First-principles data

Sr2Ga3 in Fdd2, no. 43 was studied in DFT-r2SCAN, where its unit-cell volume equals 1048 Å³, its number of atoms in the cell equals 40 and its volume per atom equals 26.20 Å³.
Within DFT-r2SCAN, Rh7Zn5B3 in Pmma, no. 51 is found to have a volume of the conventional unit cell (Z = 2) of 363.9 Å³ and a volume per atom of 12.13 Å³.
MnV2O4 in Fd-3m was studied in DFT-PBEsol, where its cell volume equals 579.6 Å³ and its number of formula units Z equals 8.
Within optB88-vdW, AlP2N3 in Fmm2, no. 42 is found to have a cell volume (24 atoms) of 278.9 Å³.
Y4SnN2S in P-6m2, no. 187 was studied in AM05, where its unit cell volume equals 150.4 Å³ and its number of formula units Z equals 1.
GaS2 in Pbcn, no. 60 was studied in r2SCAN+rVV10, where its unit cell volume (Z = 8) equals 531.6 Å³.
Within r2SCAN+D3(BJ), InB4N3As2 in Cm is found to have a conventional cell volume (Z = 2) of 277.5 Å³.
Within DFT-r2SCAN, CoPd2Al3 in P-3m1, no. 164 is found to have a unit-cell volume of 79.79 Å³ and a number of formula units Z of 1.
Within DFT-r2SCAN, NdIr2Si2 in P4/nmm, no. 129 is found to have a unit cell volume (Z = 2) of 171.6 Å³ and a volume per atom of 17.16 Å³.
Cu3Mo13 in Amm2, no. 38 was studied in PET-OMAD-S (machine-learned potential), where its conventional cell volume equals 470.6 Å³ and its number of atoms in the cell equals 32.
Within DFT-PBEsol, AlSiO3 in P-31m, no. 162 is found to have a conventional cell volume (10 atoms) of 108.3 Å³.
Ba3ZrPb2O9 in P-3m1, no. 164 was studied in DFT-PBEsol, where its volume of the conventional unit cell (Z = 1) equals 230.4 Å³.
Within MACE-MPA-0 (machine-learned potential), Zr2CoPtCu2Al2 in P-4m2, no. 115 is found to have a volume of the conventional unit cell (8 atoms) of 122.7 Å³.
Within DFT-PBEsol, AgIn2N in P4/mmm, no. 123 is found to have a unit cell volume of 95.18 Å³, a number of formula units Z of 1 and a volume per atom of 23.80 Å³.
P2Se5 in Fdd2 was studied in DFT-PBEsol, where its unit-cell volume equals 1895 Å³ and its number of formula units Z equals 8.
LaCrOSe2 in Pnma was studied in DFT-r2SCAN, where its cell volume V equals 390.4 Å³ and its number of formula units Z equals 4.
Within DFT-PBE, La2ZnMo3O10 in I-4m2, no. 119 is found to have a unit cell volume of 419.4 Å³, a number of atoms in the cell of 32 and a volume per atom of 13.11 Å³.
TiCrMnC in P4/nmm, no. 129 was studied in DFT-r2SCAN, where its unit cell volume equals 96.00 Å³, its number of formula units Z equals 2 and its volume per atom equals 12.00 Å³.
SbI2 in C2/m, no. 12 was studied in rev-vdW-DF2 (remark: doubtful), where its conventional cell volume equals 471.4 Å³ and its number of atoms in the cell equals 12.
Within SevenNet-l3i5 (machine-learned potential), NaCd2 in Fd-3m, no. 227 is found to have a conventional cell volume of 615.9 Å³ and a number of formula units Z of 8.
Within DFT-r2SCAN, TaP in Fm-3m is found to have a unit-cell volume of 128.5 Å³ and a number of atoms in the cell of 8.
Within DFT-r2SCAN, Re2Ir2B5 in P63/mmc is found to have a unit cell volume (Z = 2) of 182.0 Å³.
Al3VO6 in R3, no. 146 was studied in SCAN, where its cell volume V (hexagonal axes) equals 266.1 Å³, its number of atoms in the cell equals 30 and its volume per atom equals 8.870 Å³.
Within DFT-r2SCAN, LaAlO3 in Imma, no. 74 is found to have a unit-cell volume of 217.6 Å³, a number of atoms in the cell of 20 and a volume per atom of 10.88 Å³.
MgZrF6 in R-3, no. 148 was studied in DFT-r2SCAN, where its volume of the unit cell (hexagonal axes, 24 atoms) equals 365.8 Å³.
NiRh3Si8 in Pm-3m, no. 221 was studied in DFT-PBEsol, where its unit cell volume equals 172.8 Å³ and its number of formula units Z equals 1.
Within DFT-r2SCAN, Ti5Ge in Cmmm, no. 65 is found to have a unit-cell volume (12 atoms) of 197.3 Å³.
SnB2O3H2 in P31m, no. 157 was studied in rVV10, where its unit cell volume (8 atoms) equals 80.71 Å³.
Within MACE-MPA-0+D3(BJ) (machine-learned potential), CdHgZn4Te6 in P3m1, no. 156 is found to have a unit cell volume of 369.1 Å³, a number of atoms in the cell of 12 and a volume per atom of 30.75 Å³.
Ag7Ni in C2/m, no. 12 was studied in SevenNet-0 (machine-learned potential), where its unit cell volume (Z = 2) equals 274.3 Å³ and its volume per atom equals 17.15 Å³.
kesterite Cu2ZnSnSe4 in I-4, no. 82 was studied in DFT-PBE, where its unit cell volume (Z = 2) equals 383.8 Å³ and its volume per atom equals 23.99 Å³.
Within r2SCAN+rVV10, ordered Mg0.25Cd0.75Te in Amm2, no. 38 is found to have a unit cell volume (16 atoms) of 548.5 Å³.